Simulation summary

trigonal Sr3Cu2Fe2As4 (P-3m1)
functional: GGA-PBEsol
density of states within about 0.4 eV of the Fermi energy: 0.533 states/eV per atom
spin polarization near the Fermi level: -38.57 %
largest single-site spin moment (m_max): 2.148 Bohr magnetons

tetragonal TiPd7 (I4/mmm)
functional: r²SCAN+SOC
remark: doubtful
density of states within about 0.4 eV of the Fermi energy: 0.765 states/eV per atom